Calculated properties

Ga₃Ni₄Ti₂ (C2/m, monoclinic) was studied in r2SCAN, where its formation enthalpy equals -0.47 eV/atom.
RbCmPo2 (R-3m) was studied in r2SCAN+rVV10, where its E_hull equals 0.0 meV/atom, its cohesive energy Ec equals 3.76 eV/atom, its ρ_calc equals 7.68 g/cc, its total magnetic moment equals 0.00 μB per formula unit and its DFT+SOC formation energy equals -1.193 eV/atom.
Interstitial H in rock-salt CaSe (Fm-3m) (in the growth that favours it most) was studied in r2SCAN+rVV10 with HSE06 band edges, where its formation energy (charge +1, Fermi level at VBM) equals 0.77 eV, its formation energy (charge 0, Fermi level at VBM) equals 2.68 eV and its formation energy (charge -1, Fermi level at VBM) equals 4.08 eV.
Within r2SCAN+rVV10, C₁₅H₈F₃NO₂ (Cc, monoclinic) is found to have an electron DOS effective mass of 4.1 mₑ, a CB effective density of states at 300 K of 2.1e+20 cm⁻³, a CB1–CB2 separation of 0.19 eV, an effective hole mass of 3.6 mₑ, a valence band DOS mass of 3.2 mₑ and a Nv at 300 K of 1.4e+20 cm⁻³.
Within Boltzmann equation in r2SCAN+rVV10, with Te's mass set to 209, Ga₂SiTe (I4̄2d, tetragonal) (temperature: 300, mass of: Te, mass: 209.0) is found to have a r2SCAN Boltzmann-transport lattice thermal conductivity κ_lat at 300 K, averaged over x, y and z, with the mass of one element artificially changed of 9.91 W/(m K), a maximum directional κL at 300 K from the r2SCAN phonon Boltzmann transport equation with one element's mass modified of 10.37 W/(m K), a r2SCAN BTE phonon thermal conductivity κph in the direction of poorest heat conduction at 300 K, with one element assigned a different mass of 9.00 W/(m K), a lattice thermal conductivity anisotropy κ_max/κ_min at 300 K with one element's mass changed (BTE, r2SCAN) of 1.15, a mean phonon thermal conductivity of the isotopically pure crystal at 300 K from the Boltzmann transport equation in r2SCAN, with the mass of one element altered of 10.38 W/(m K) and a r²SCAN BTE mode-averaged phonon linewidth normalized by frequency at 300 K with mass substitution on one element of 0.58 %.
Within r2SCAN, Rh₄Mg₈B (Fd3̄m, cubic) is found to have an rms electron speed at EF of 0.48 ×10⁶ m/s, an Allen–Dynes logarithmically averaged phonon energy of 15 meV, an Allen–Dynes root-mean-square phonon frequency ω2 of 23 meV, a product λ⟨ω²⟩ of electron-phonon coupling strength and mean-square phonon energy of 210 meV², a phonon energy at 50% of the integrated e-ph coupling strength λ of 13 meV and an energy of the highest-frequency phonon mode of 69 meV.
FeAs₄ (C2/m, monoclinic) (absolute temperature 300 K) was studied in r2SCAN, where its phonon thermal conductivity (κph) equals 25 W/(m K), its phonon thermal conductivity of the isotopically pure crystal equals 25 W/(m K), its lattice thermal conductivity at a crystallite size of 100 nm equals 14 W/(m K), its phonon thermal diffusivity equals 12 mm²/s, its volumetric heat capacity at constant volume equals 2.10 MJ/(m³ K) and its heat-capacity-weighted phonon–phonon linewidth in per cent of frequency equals 0.31.
NaB₄O₈H₅F₂ (P1̄, triclinic) was studied in r2SCAN shifted to the HSE06 gap, where its photon energy at which the direct absorption coefficient reaches 1 μm⁻¹ equals 8.76 eV, its computed energy difference ΔE (absorption onset minus band gap) equals 0.62 eV, its photon energy at which the direct absorption coefficient reaches 10 μm⁻¹ equals 9.90 eV, its absorption coefficient at 589 nm from direct transitions equals 0.00 per μm and its theoretical maximum power conversion efficiency of a 0.5 μm thick solar cell from direct absorption equals 0.0 %.
CsYMo2O8 (P2/c) was studied in HSE06, where its computed Eg (direct) equals 5.03 eV and its computed band-gap energy (incl. SOC) equals 5.03 eV.
NiPd6Cu (C2/m) was studied in r2SCAN+SOC, where its Ni orbital moment for magnetization along the b axis equals 0.084 μB.
Ir₂Nb₃Zr₃ (Pmm2, orthorhombic) was studied in r2SCAN, where its ρ_calc equals 10.64 g/cc, its average distance from each atom to its closest neighbor equals 2.685 Å, its lattice parameter a equals 5.229 Å, its cell length b equals 5.311 Å, its c-axis lattice parameter equals 5.266 Å and its average Zr-site bond length (14 nearest neighbors) equals 3.064 Å.
NaLuS2 (R-3m) was studied in r2SCAN, where its elastic tensor component C11 equals 123 GPa, its elastic tensor component C12 equals 29.0 GPa, its elastic tensor component C13 equals 25.0 GPa, its elastic tensor component C33 equals 78.9 GPa, its elastic tensor component C44 equals 30.1 GPa and its elastic tensor component C14 equals 5.6 GPa.
ordered W₀.₅Mo₀.₅Si₂ (P4/mmm, tetragonal) was studied in r2SCAN, where its electric field gradient (EFG) Vzz at tungsten nuclei equals -17.1 ×10²¹ V/m², its EFG asymmetry (W) equals 0.00, its electric field gradient (EFG) Vzz at molybdenum nuclei equals -6.99 ×10²¹ V/m², its EFG asymmetry (Mo) equals 0.00, its magnitude of CQ(Mo) equals 3.72 MHz and its highest pure quadrupole resonance frequency of molybdenum equals 1.11 MHz.
TaPd8 (I4/mmm) was studied in HSE06, where its electronic density of states near the Fermi level (within about 0.2 eV) equals 0.385 states/eV per atom, its isotropic shear modulus μ (Hill approximation) equals 71.44 GPa, its Young's modulus (Voigt–Reuss–Hill average) equals 190.4 GPa, its C11 equals 312.4 GPa, its C12 equals 103.9 GPa and its C13 equals 159.2 GPa.
tetragonal ZnF₂(100) on top of cubic CaO(100), lattice match 2 was studied in r2SCAN+rVV10, where its separation work equals 0.525 J/m^2, its shortest interatomic distance across the interface equals 1.92 Å and its interface dipole Δ equals 1.96 eV.
BiMgGaS4 (Imma) was studied in r2SCAN, where its elastic tensor component C44 equals 35.8 GPa, its elastic tensor component C55 equals 32.6 GPa and its elastic tensor component C66 equals 26.1 GPa.
Within r2SCAN, As on Ge's site next to As on Ge's site in rutile GeO2 (P42/mnm) is found to have an association energy (As_Ge⁺ + As_Ge⁺ -> (As_Ge–As_Ge)²⁺, energy cost of separating the pair) of -0.33 eV and an association energy (As_Ge⁻ + As_Ge⁺ -> (As_Ge–As_Ge)⁰, energy cost of separating the pair) of 0.65 eV.
Ca₆Sr₅Ba (Immm, orthorhombic) was studied in r2SCAN, where its plasma energy equals 2.57 eV, its Fermi velocity vF (rms) equals 3.45 ×10⁵ m/s, its ρλ equals 28.4 ×10⁻¹⁶ Ω m², its lowest plasma frequency ωp equals 2.41 eV, its maximum plasma frequency equals 2.68 eV and its figure of merit ρλ along the optimal transport axis equals 26.9 ×10⁻¹⁶ Ω m².
Hf3TiIr2Al16 (I4mm) was studied in r2SCAN+D3(BJ)-ATM, where its electronic density of states near the Fermi level (within about 0.4 eV) equals 0.361 states/eV per atom and its energy of mixing ΔE_mix (reference states: Hf₂IrAl₈ and Ti₂IrAl₈, both in space group P4/mmm) equals 2.126 meV/atom.
Within PBEsol+DMFT, Co₅MoWTi (Amm2, orthorhombic) is found to have a maximum PM-phase persistent d-shell moment of 0.341 μB, a largest instantaneous d-shell magnetic moment of 1.753 μB and a quasiparticle mass renormalization of 1.459.
An oxygen divacancy (V_O–V_O) in c-In₂O₃ was studied in PBE0, where its association energy (V_O²⁺ + V_O²⁺ -> (V_O–V_O)⁴⁺, energy cost of separating the pair) equals -1.18 eV and its association energy (V_O⁺ + V_O⁺ -> (V_O–V_O)²⁺, energy cost of separating the pair) equals 0.85 eV.
A chlorine interstitial (Clᵢ) in Re₃Ba₅O₁₅Cl (P6₃cm, hexagonal) (growth conditions giving the lowest defect formation energy) was studied in r2SCAN with HSE06 band edges, where its formation energy (charge 0, Fermi level at VBM) equals 2.62 eV and its formation energy (charge -1, Fermi level at VBM) equals 4.57 eV.
Within r2SCAN+rVV10 shifted to the HSE06 gap, ThKRbCl₆ (P3̄1c, trigonal) is found to have a photon energy at which the direct absorption coefficient reaches 1 μm⁻¹ of 6.91 eV, a computed energy difference ΔE (absorption onset minus band gap) of 0.17 eV, a photon energy at which the direct absorption coefficient reaches 10 μm⁻¹ of 6.95 eV, an absorption coefficient at 589 nm from direct transitions of 0.00 per μm and a theoretical maximum power conversion efficiency of a 0.5 μm thick solar cell from direct absorption of 0.0 %.
SrBaSbBr (R3m, rhombohedral) (lattice fixed to that of BaSrSbI) was studied in DSH, where its computed Eg equals 2.34 eV.